PET-OMAD-S (machine-learned potential) gives Hf3Ti2Ga3 (space group P63/mcm, no. 193) a unit-cell volume of 283.3 Å³ and a number of formula units Z of 2.

r²SCAN predicts that SnSi3Ge4 (space group P-43m, no. 215) has a unit cell volume of 183.7 Å³ and a number of formula units Z of 1.

HSE06 gives La3Ni2N3SbP (space group Cmcm) a cell volume of 674.2 Å³, a number of formula units Z of 4 and a volume per atom of 16.86 Å³.

r²SCANh predicts that alpha-Mn3O4 has a cell volume (28 atoms) of 311.4 Å³.

r²SCAN+rVV10 predicts that HfTa3Ga4Sb4 (space group I4mm, no. 107) has a volume of the conventional unit cell of 464.2 Å³ and a number of formula units Z of 2.

PBEsol predicts that Sc2AlN3 (space group P-3m1) has a unit cell volume of 61.23 Å³ and a number of atoms in the cell of 6.

r²SCAN+rVV10 gives K4CaCe3S8 (space group R-3m) a unit cell volume (hexagonal axes, Z = 3) of 1301 Å³.

PBEsol gives PtPb (space group P63/mmc, no. 194) a volume of the unit cell of 87.56 Å³ and a number of formula units Z of 2.

r²SCAN predicts that Sn2PbO6 (space group Cm, no. 8) has a cell volume (18 atoms) of 240.9 Å³.

PET-OMAD-S (machine-learned potential) gives BaLi2GeS4 (space group I-42m) a volume of the unit cell of 350.7 Å³ and a number of atoms in the cell of 16.

HSE06 predicts that Sn2Ge7Si (space group P1) has a unit-cell volume of 247.8 Å³ and a number of formula units Z of 1.

BEEF-vdW gives Na5Sn2 (space group R-3m) a unit cell volume (hexagonal axes) of 594.0 Å³ and a number of atoms in the cell of 21.

r²SCAN+D4 gives NOF3 (space group P63mc, no. 186) a volume of the conventional unit cell (Z = 2) of 142.4 Å³.

PBE gives Na2ZnS2 (space group Ibam, no. 72) a cell volume V of 431.4 Å³ and a number of atoms in the cell of 20.

PBEsol predicts that Pd7Ir (space group Fm-3m, no. 225) has a conventional cell volume (Z = 4) of 462.2 Å³.

PET-OMat-S (machine-learned potential) gives CdY3Al2 (space group P4/mmm, no. 123) a unit cell volume of 146.2 Å³ and a number of formula units Z of 1.

r²SCAN predicts that Ga8C (space group P21/m, no. 11) has a cell volume V (Z = 8) of 1286 Å³.

r²SCAN gives Y16Zr15TiO56 (space group R-3m, no. 166) a cell volume V (hexagonal axes) of 3443 Å³ and a number of formula units Z of 3.

PBEsol predicts that HfZrBi (space group I4/mmm, no. 139) has a cell volume V (12 atoms) of 275.7 Å³.

LDA predicts that SrCaHf2O6 (space group Imm2, no. 44) has a unit-cell volume of 254.2 Å³, a number of formula units Z of 2 and a volume per atom of 12.71 Å³.

HSE06 predicts that In2CuO4 (space group I4/mmm, no. 139) has a cell volume V (Z = 2) of 159.7 Å³.

PBE gives NaAsCO (space group R3m, no. 160) (remark: doubtful: it relaxed to a cell whose proportions differ from the given one's by over 8%) a unit cell volume (hexagonal axes, 12 atoms) of 395.7 Å³.

rVV10 gives CdPSeS2 (space group C2/m, no. 12) a cell volume V (Z = 4) of 481.8 Å³.

LDA gives AgHg2InTe4 (space group I-42m, no. 121) a unit cell volume of 531.2 Å³, a number of formula units Z of 2 and a volume per atom of 33.20 Å³.